First-principles data

According to r²SCAN, TiTa3Al2C2 in P3m1 has a formation energy of -0.67 eV/atom.